Simulation summary

We ran PBEsol on BiInS3 (P21/m) and found that its volume of the conventional unit cell (10 atoms) is 250.1 Å³.
When HfTi5Si6 (Pmmm) is calculated with PET-MAD-S 1.6 (machine-learned potential), the volume of the conventional unit cell is 179.8 Å³ and the number of formula units Z is 1.
We ran PBEsol on zirconium(IV) oxide (P42/nmc, tetragonal) and found that its unit cell volume is 66.52 Å³ and its number of formula units Z is 2.
We ran r2SCAN on Ca3MnN3 (R-3, rhombohedral) and found that its unit-cell volume (hexagonal axes, Z = 6) is 658.1 Å³.
When lanthanum orthoniobate (C2/c, monoclinic) is calculated with r2SCAN+rVV10, the volume of the unit cell (48 atoms) is 658.1 Å³.
We ran PET-OMat-S (machine-learned potential) on ordered Ga0.25Al0.75N (P-43m, cubic) and found that its unit cell volume (8 atoms) is 87.39 Å³.
We ran r2SCAN on Hf4Ti3In2PbB6N2 (P3m1, trigonal) and found that its cell volume V is 238.7 Å³ and its number of atoms in the cell is 18.
When L12 TiPd3 (Pm-3m, cubic) is calculated with MACE-MPA-0 (machine-learned potential), the volume of the unit cell is 60.50 Å³ and the number of atoms in the cell is 4.
We ran LDA on ScTi2Si2 (P4/mbm, tetragonal) and found that its unit cell volume (10 atoms) is 154.5 Å³.
We ran r2SCAN on TiMn2Ga5 (I4/mmm, tetragonal) and found that its cell volume V is 232.3 Å³, its number of formula units Z is 2 and its volume per atom is 14.52 Å³.
We ran r2SCAN on Tb2Mo2Fe15 (R-3m) and found that its unit cell volume (hexagonal axes) is 803.7 Å³, its number of formula units Z is 3 and its volume per atom is 14.10 Å³.
When hafnium tin carbide MAX phase is calculated with r2SCAN, the unit cell volume is 138.6 Å³, the number of formula units Z is 2 and the volume per atom is 17.32 Å³.
When Ba3SrCa2Pd3Ag3 (C2, monoclinic) is calculated with r2SCAN, the unit-cell volume (24 atoms) is 715.7 Å³.
We ran HSEsol on CsPb26Se26Br (R3m, rhombohedral) and found that its unit cell volume (hexagonal axes, 162 atoms) is 4670 Å³ and its volume per atom is 28.83 Å³.
When Ca2GeS4 (P21/m) is calculated with r2SCAN, the conventional cell volume (Z = 2) is 322.3 Å³ and the volume per atom is 23.02 Å³.
We ran r2SCAN on Zr8N5 (P-4m2) and found that its cell volume V is 194.6 Å³ and its number of formula units Z is 1.
We ran LDA on Al5N2P2As (Imm2, orthorhombic) and found that its cell volume is 312.9 Å³ and its number of atoms in the cell is 20.
When β-trilithium antimonide is calculated with PBEsol, the volume of the conventional unit cell is 273.7 Å³ and the number of formula units Z is 4.
When Sr2LiAgIn4Pb2 (Amm2, orthorhombic) is calculated with PBEsol, the cell volume V is 536.2 Å³ and the number of atoms in the cell is 20.
We ran PBEsol on MoOS (F-43m) and found that its unit cell volume is 163.2 Å³, its number of atoms in the cell is 12 and its volume per atom is 13.60 Å³.
We ran r2SCAN on LaRh6As4 (P-6m2, hexagonal) and found that its conventional cell volume is 175.2 Å³ and its number of atoms in the cell is 11.
When YBiCo2Se5 (C2, monoclinic) is calculated with r2SCAN+rVV10, the volume of the conventional unit cell (36 atoms) is 863.6 Å³.
We ran LDA on NbTa2 (Fd-3m, cubic) and found that its volume of the unit cell is 432.0 Å³, its number of formula units Z is 8 and its volume per atom is 18.00 Å³.
When CsRbH2Br4 (I422, tetragonal) is calculated with SCAN+rVV10, the volume of the conventional unit cell (16 atoms) is 506.8 Å³.
We ran r2SCAN on HfNb4SnC4 (R3m, rhombohedral) and found that its unit cell volume (hexagonal axes) is 399.3 Å³, its number of atoms in the cell is 30 and its volume per atom is 13.31 Å³.
We ran r2SCAN on Pt2CuB (Cmcm, orthorhombic) and found that its unit cell volume (Z = 4) is 198.4 Å³ and its volume per atom is 12.40 Å³.
We ran PET-OMat-S (machine-learned potential) on caesium tin iodide (Pnma, orthorhombic) and found that its volume of the conventional unit cell is 946.2 Å³ and its number of formula units Z is 4.
When Mn4NBr5 (P31m) is calculated with r2SCAN+U+rVV10, the volume of the conventional unit cell is 254.0 Å³ and the number of atoms in the cell is 10.
We ran r2SCANh on rock-salt LaN (Fm-3m) and found that its conventional cell volume (8 atoms) is 148.9 Å³.
We ran r2SCAN on Ba3SrBr4I4 (I4mm) and found that its volume of the unit cell is 914.5 Å³ and its number of formula units Z is 2.
When NdFeTe3 (Cmcm, orthorhombic) is calculated with r2SCAN+rVV10, the unit cell volume (20 atoms) is 642.0 Å³.
When Mn2VGeN (I4/mcm, tetragonal) is calculated with r2SCAN (remark: doubtful), the volume of the unit cell is 251.1 Å³ and the number of atoms in the cell is 20.